* Mg-Ag-Zn-Al compound MgAgZnAl (space group #216): r2SCAN meta-GGA E_hull 100 meV/atom, cohesive energy 2.45 eV atom⁻¹, electronic DOS g(EF) 0.28 per eV per atom, bare electronic specific heat coefficient γ 2.64 mJ/(mol K²), ρ_calc 5.65 g/cc
* Hf-Co-Cu compound Hf2Co3Cu4 (space group #69): r2SCAN meta-GGA E_hull 0.0 meV/atom, cohesive energy 4.95 eV atom⁻¹, electronic DOS g(EF) 0.53 per eV per atom, bare electronic specific heat coefficient γ 11.34 mJ/(mol K²), ρ_calc 11.02 g/cc, SOC-corrected formation energy -0.230 eV atom⁻¹
* calcium lanthanum sulfide (CaLa5S8) (space group #82): r2SCAN meta-GGA E_hull 21 meV/atom, cohesive energy 5.72 eV atom⁻¹, electronic DOS g(EF) 0.53 per eV per atom, bare electronic specific heat coefficient γ 17.6 mJ/(mol K²), ρ_calc 4.94 g/cc
* SrMg11Ni (space group C2/m): r2SCAN meta-GGA E_hull 44 meV/atom, cohesive energy 1.97 eV atom⁻¹, electronic DOS g(EF) 0.58 per eV per atom, bare electronic specific heat coefficient γ 17.8 mJ/(mol K²), ρ_calc 2.29 g/cc
* Ta-Mo-Rh compound Ta3Mo2Rh (space group #65): r2SCAN meta-GGA E_hull 0.0 meV/atom, cohesive energy 7.11 eV atom⁻¹, electronic DOS g(EF) 0.38 per eV per atom, bare electronic specific heat coefficient γ 5.34 mJ/(mol K²), ρ_calc 14.18 g/cc, SOC-corrected formation energy -0.355 eV atom⁻¹
* Sr-Ti-Ni compound SrTiNi2 (space group #123): r2SCAN meta-GGA E_hull 276 meV/atom, cohesive energy 4.00 eV atom⁻¹, electronic DOS g(EF) 0.68 per eV per atom, bare electronic specific heat coefficient γ 6.44 mJ/(mol K²), ρ_calc 5.97 g/cc
* Y4GeBi2 (space group I-42d): r2SCAN+rVV10 E_hull 49 meV/atom, cohesive energy 4.77 eV atom⁻¹, electronic DOS g(EF) 0.35 per eV per atom, bare electronic specific heat coefficient γ 5.74 mJ/(mol K²), ρ_calc 7.24 g/cc, SOC-corrected formation energy -0.960 eV atom⁻¹
* Sc3ZnAl3Ge2 (space group P-62m): r2SCAN meta-GGA E_hull 6 meV/atom, cohesive energy 4.18 eV atom⁻¹, electronic DOS g(EF) 0.48 per eV per atom, bare electronic specific heat coefficient γ 10.26 mJ/(mol K²), ρ_calc 4.48 g/cc